Calculated properties

We ran r2SCAN meta-GGA on Sc₅Pt₆In (No. 71) and found that its interband ε2 (3 eV) is 5.3 and its interband ε2 (5 eV) is 15.
When Ti₃V₂Si₃ (No. 193) is calculated with r2SCAN meta-GGA, the interband ε2 (0.5 eV) is 48, the interband ε2 (0.75 eV) is 36, the interband ε2 (1 eV) is 36, the interband ε2 (1.25 eV) is 35, the interband ε2 (1.5 eV) is 32 and the interband ε2 (2 eV) is 23.
We ran r2SCAN meta-GGA on SrCaMg₂Au₄ (No. 166) and found that its interband ε2 (0.5 eV) is 48, its interband ε2 (0.75 eV) is 31, its interband ε2 (1 eV) is 16, its interband ε2 (1.25 eV) is 15, its interband ε2 (1.5 eV) is 11 and its interband ε2 (2 eV) is 9.8.
We ran r2SCAN meta-GGA on TiWMn₂ (No. 225) and found that its interband ε2 (0.5 eV) is 36, its interband ε2 (0.75 eV) is 14, its interband ε2 (1 eV) is 13, its interband ε2 (1.25 eV) is 24, its interband ε2 (1.5 eV) is 35 and its interband ε2 (2 eV) is 54.
We ran r2SCAN meta-GGA on Sc2AlSi2 (P4/mbm) and found that its interband ε2 (3 eV) is 16 and its interband ε2 (5 eV) is 10.
When Zr₄SnGe (No. 124) is calculated with r2SCAN meta-GGA, the interband ε2 (3 eV) is 13 and the interband ε2 (5 eV) is 11.
We ran r2SCAN meta-GGA on BaAu₅Sn₂ (No. 71) and found that its interband ε2 (3 eV) is 8.5 and its interband ε2 (5 eV) is 5.6.
When Sc₅MgNi₄ (No. 123) is calculated with r2SCAN meta-GGA, the interband ε2 (3 eV) is 11 and the interband ε2 (5 eV) is 9.0.
When Nb₂SnC (No. 12) is calculated with r2SCAN meta-GGA, the interband ε2 (3 eV) is 19 and the interband ε2 (5 eV) is 11.
When Y₂CuP (No. 38) is calculated with r2SCAN meta-GGA, the interband ε2 (0.5 eV) is 29, the interband ε2 (0.75 eV) is 18, the interband ε2 (1 eV) is 14, the interband ε2 (1.25 eV) is 11, the interband ε2 (1.5 eV) is 14 and the interband ε2 (2 eV) is 12.
We ran r2SCAN meta-GGA on HfAl₄C₄ (No. 164) and found that its interband ε2 (3 eV) is 2.5 and its interband ε2 (5 eV) is 9.3.
We ran r2SCAN meta-GGA on SrCa₂Ga₂Si₂ (No. 71) and found that its interband ε2 (0.5 eV) is 6.2, its interband ε2 (0.75 eV) is 8.3, its interband ε2 (1 eV) is 9.7, its interband ε2 (1.25 eV) is 10, its interband ε2 (1.5 eV) is 7.9 and its interband ε2 (2 eV) is 13.
We ran r2SCAN+rVV10 on Ba2ScPd3Sb4 (P-4m2) and found that its interband ε2 (3 eV) is 11 and its interband ε2 (5 eV) is 7.7.
When ZrP₂Se (No. 6) is calculated with r2SCAN+rVV10, the interband ε2 (0.5 eV) is 0.00, the interband ε2 (0.75 eV) is 0.02, the interband ε2 (1 eV) is 1.2, the interband ε2 (1.25 eV) is 19, the interband ε2 (1.5 eV) is 22 and the interband ε2 (2 eV) is 12.
When Y₃ScZn₈ (No. 160) is calculated with r2SCAN meta-GGA, the interband ε2 (3 eV) is 9.3 and the interband ε2 (5 eV) is 11.
We ran r2SCAN meta-GGA on Ba₂Pt₄Sn₃Bi (No. 115) and found that its interband ε2 (3 eV) is 7.2 and its interband ε2 (5 eV) is 7.4.
When Zr6NbRh5 (Immm) is calculated with r2SCAN meta-GGA, the interband ε2 (0.5 eV) is 92, the interband ε2 (0.75 eV) is 62, the interband ε2 (1 eV) is 47, the interband ε2 (1.25 eV) is 41, the interband ε2 (1.5 eV) is 33 and the interband ε2 (2 eV) is 22.
We ran r2SCAN meta-GGA on Pr3Os (Pnma) and found that its interband ε2 (3 eV) is 15 and its interband ε2 (5 eV) is 5.4.
We ran r2SCAN meta-GGA on Y2GaAl (Fm-3m) and found that its interband ε2 (3 eV) is 15 and its interband ε2 (5 eV) is 5.7.
When V4Al3 (I4/mmm) is calculated with r2SCAN meta-GGA, the interband ε2 (0.5 eV) is 41, the interband ε2 (0.75 eV) is 33, the interband ε2 (1 eV) is 29, the interband ε2 (1.25 eV) is 30, the interband ε2 (1.5 eV) is 32 and the interband ε2 (2 eV) is 20.
We ran r2SCAN+rVV10 on As₃Se₂ (No. 166) and found that its interband ε2 (3 eV) is 27 and its interband ε2 (5 eV) is 7.6.
When Sc₂Zn₅Al (No. 38) is calculated with r2SCAN meta-GGA, the interband ε2 (3 eV) is 12 and the interband ε2 (5 eV) is 10.
We ran r2SCAN meta-GGA on PtAu2Zn (P4/mmm) and found that its interband ε2 (0.5 eV) is 68, its interband ε2 (0.75 eV) is 37, its interband ε2 (1 eV) is 28, its interband ε2 (1.25 eV) is 32, its interband ε2 (1.5 eV) is 30 and its interband ε2 (2 eV) is 25.
We ran r2SCAN meta-GGA on Sc4RhAl12 (Im-3m) and found that its interband ε2 (3 eV) is 16 and its interband ε2 (5 eV) is 10.